DFT results

Crystal, Symmetry, System, Functional, Remark, Result
Ag2 Ca1 Co1 F6, P21/c, -, r2SCAN+U, -, μ_0M_s 0.25 T
ordered HfAs0.25P0.75, R-3m, -, DFT (r2SCAN), -, shear modulus 81.8 GPa; elastic modulus 207 GPa; transverse contraction ratio 0.26; density 10 g/cm3; inverse volume compressibility 145 GPa; universal anisotropy 1.4
Ti(0001)/Si(111) stack, -, -, r2SCAN+rVV10, -, shortest interatomic distance across the interface 2.51 Å; interfacial dipole shift 0.180 eV
Cl6 Cu1 Fe1 Rb2, Fm-3m, -, hybrid DFT (HSE06), -, calculated band gap 1.51 eV
a-In0.6Ga0.35Sn0.05O1.525, -, -, r2SCAN+rVV10, a learned potential made the glass, harmonic specific heat at 500 K 0.460 kJ/(kg K); harmonic specific heat at 600 K 0.474 kJ/(kg K)
Al4 La1 Y5, P4/mmm, -, DFT (r2SCAN), -, partial DOS of La 5d states at E_F per eV and La atom 1.25; partial DOS of La 4f states at E_F per eV and La atom 0.15; partial DOS of Y 4d states at E_F per eV and Y atom 0.54; partial DOS of Al 3p states at E_F per eV and Al atom 0.15
Li3Pd4Sb, Im-3m, -, r2SCAN+rVV10, -, ΔH_f -0.56 eV/atom
"a-Ta2O5-SiO2 (27.6 mol% SiO2, balance Ta2O5)", -, -, r2SCAN+rVV10, a learned potential made the glass, amorphous limit of thermal conductivity (Cahill–Pohl) at room temperature 0.72 W/mK; high-temperature limit of the Cahill-Pohl minimum thermal conductivity 0.77 W/mK; longitudinal acoustic (LA) sound velocity v_LA 3.87 km s⁻¹; shear wave velocity 2.21 km s⁻¹
LaYO3(100)/Ba2SnO4(001) stack, -, -, r2SCAN+rVV10, -, W_sep 0.732 J/m2; shortest interatomic distance across the interface 2.57 Å; interfacial dipole shift 1.46 eV
Dy3CuSiS7, P63, -, DFT (r2SCAN), -, valence-band separation E_v1 − E_v2 0.00 eV
BaAg6As2, P4/mmm, -, DFT (r2SCAN), -, unscreened Drude plasma energy 4.38 eV; lowest unscreened intraband plasma energy over electric-field directions 3.88 eV; energy of the lowest plasmon mode 9.36 eV; localised surface plasmon Q factor (−ε_1/ε_2) for 633 nm light 0.22; total solar absorptance of an opaque surface 48 %
Hf1 Sn1 Ti2, P4/mmm, -, DFT (r2SCAN), -, largest sphere-integrated spin magnetisation 0.83 Bohr magnetons; energy of the lowest competing magnetic order relative to the lowest altermagnetic order -57 meV per magnetic atom
Ca1 Cu1 Sc1 Se3, P21/m, "(010) slab, d_slab = 7.7 Å", optB88-vdW, doubtful: it includes the strain energy of another functional's geometry, surface energy per unit area 0.89 J/m2
Ga1 Mn2 Ti1, Fm-3m, "(001) in-plane biaxial strain of +2.4%, no out-of-plane cell relaxation", DFT-PBEsol, doubtful, lowest zone-centre optic mode frequency (negative when imaginary) 194.3 1/cm
ordered Mg0.75Hg0.25, P63/mmc, -, DFT (r2SCAN), -, L* 89; a* (CIELAB colour) 0.00; CIELAB b* -2; colour coordinate C* (CIELAB) 2
Au1 Br3 Cs4, Cmmm, -, vdW-DF-cx, -, ΔH_f -1.73 eV/atom
Bi1 K2 Np1 O6, Fm-3m, -, r2SCAN + SOC, -, spin splitting of the valence band 0.00 meV; linear-in-k valence-band spin-splitting parameter 0.00 eV Å; conduction-band spin splitting 0.00 meV; conduction band spin splitting parameter α_c 0.00 eV Å
Ni1 Si3 Y1, Cmmm, -, DFT (r2SCAN), -, stiffness coefficient c11 251 GPa; stiffness coefficient c12 74.0 GPa; stiffness coefficient c13 51.0 GPa; stiffness coefficient c22 319 GPa; stiffness coefficient c23 64.2 GPa; stiffness coefficient c33 223 GPa
Ca1 O3 Pt1, P6322, -, DFT (r2SCAN), -, EFG V_zz (Ca) -1.83 ×10²¹ V/m²; asymmetry parameter of the electric field gradient at Ca 0.00; absolute value of eQV_zz/h at the calcium nucleus 1.81 MHz; Ca NQR frequency ν_NQR (highest line) 0.387 MHz; EFG V_zz (O) -14.1 ×10²¹ V/m²; asymmetry parameter of the electric field gradient at O 0.21
Li3PaNp3S8, R-3m, -, DFT (r2SCAN), -, average electron effective mass 0.72 m0
Cs1 Se4 Tl1 Y2, P-6m2, -, r2SCAN+rVV10, -, effective mass of electrons in the (001) plane 0.50 m0; c-axis electron effective mass 24 m0
Mn1 Te1 Y3, P21/m, -, DFT (r2SCAN), "With all its spins parallel, the crystal lies 150 meV per spin above this order in r2SCAN+rVV10, which is far less than in the model. So its spins don't follow the model, and none of these values can be relied on", smallest spin wave velocity 41 km s⁻¹
PbThF6, P2/c, -, r2SCAN+rVV10, -, energy above the ground-state hull 46 meV atom⁻¹; crystal binding energy relative to isolated atoms 5.61 eV/atom; density 7.38 g/cm3; DFT+SOC formation energy -3.714 eV/atom
CuPbAsO4, P-1, -, DFT (r2SCAN), -, cell length a 4.866 Å; b lattice parameter 5.846 Å; lattice parameter c 7.995 Å; density 6.335 g/cm3; average distance from each atom to its closest neighbor 1.811 Å